Calculated properties

Ca4P2O (I4/mmm)
functional: HSE06 hybrid DFT
calculated E_g^dir: 2.30 eV

Au3EuRb (Imm2)
functional: r2SCAN meta-GGA
total magnetic moment per atom: 1.45 μB per atom

TlFe(SeO4)2 (P-3)
functional: HSE06 hybrid DFT
calculated band gap: 3.39 eV

ordered Sn0.25Ge0.25Si0.5O2 (P3), (0001) biaxial strain, ε = +0.8%
functional: r2SCAN meta-GGA
lattice strain perpendicular to the (0001) planes: -0.247 %